Simulation summary

At the r2SCAN meta-GGA level, Hf2CoGa (P21/m) shows a hafnium 5d density of states at the Fermi energy per eV per hafnium atom of 0.60, a cobalt 3d density of states at the Fermi energy per eV per cobalt atom of 0.40, a gallium 4s density of states at the Fermi energy per eV per gallium atom of 0.020 and a gallium 4p density of states at the Fermi energy per eV per gallium atom of 0.21. According to r2SCAN+rVV10, Ho2YbSe4 (Pnma) has a holmium 5d density of states at the Fermi energy per eV per holmium atom of 0.015, an ytterbium 5d density of states at the Fermi energy per eV per ytterbium atom of 0.011, an ytterbium 4f density of states at the Fermi energy per eV per ytterbium atom of 2.47 and a selenium 4p density of states at the Fermi energy per eV per selenium atom of 0.006. At the r2SCAN meta-GGA level, NbRuPdPt (Pmmm) shows a niobium 4d density of states at the Fermi energy per eV per niobium atom of 0.32, a ruthenium 4d density of states at the Fermi energy per eV per ruthenium atom of 1.19, a palladium 4d density of states at the Fermi energy per eV per palladium atom of 0.60 and a platinum 5d density of states at the Fermi energy per eV per platinum atom of 0.64. At the r2SCAN meta-GGA level, CaY3Ru (C2/m) shows a calcium 3d density of states at the Fermi energy per eV per calcium atom of 0.55, an yttrium 4d density of states at the Fermi energy per eV per yttrium atom of 0.71 and a ruthenium 4d density of states at the Fermi energy per eV per ruthenium atom of 0.33. According to r2SCAN meta-GGA, Ba2PdInO6 (Fm-3m) has a barium 5d density of states at the Fermi energy per eV per barium atom of 0.090, a palladium 4d density of states at the Fermi energy per eV per palladium atom of 1.45, an indium 5s density of states at the Fermi energy per eV per indium atom of 0.001, an indium 5p density of states at the Fermi energy per eV per indium atom of 0.028 and an oxygen 2p density of states at the Fermi energy per eV per oxygen atom of 0.70. At the r2SCAN meta-GGA level, YNi3Ga2 (P-62m) shows an yttrium 4d density of states at the Fermi energy per eV per yttrium atom of 0.61, a nickel 3d density of states at the Fermi energy per eV per nickel atom of 0.58, a gallium 4s density of states at the Fermi energy per eV per gallium atom of 0.044 and a gallium 4p density of states at the Fermi energy per eV per gallium atom of 0.41. At the r2SCAN meta-GGA level, RhPd2Bi (P4/mmm) shows a rhodium 4d density of states at the Fermi energy per eV per rhodium atom of 0.65, a palladium 4d density of states at the Fermi energy per eV per palladium atom of 0.27, a bismuth 6s density of states at the Fermi energy per eV per bismuth atom of 0.022 and a bismuth 6p density of states at the Fermi energy per eV per bismuth atom of 0.12. At the r2SCAN meta-GGA level, RhPt7Bi2Sb2 (I4/mmm) shows a rhodium 4d density of states at the Fermi energy per eV per rhodium atom of 2.00, a platinum 5d density of states at the Fermi energy per eV per platinum atom of 0.48, a bismuth 6s density of states at the Fermi energy per eV per bismuth atom of 0.045, a bismuth 6p density of states at the Fermi energy per eV per bismuth atom of 0.41, an antimony 5s density of states at the Fermi energy per eV per antimony atom of 0.042 and an antimony 5p density of states at the Fermi energy per eV per antimony atom of 0.39.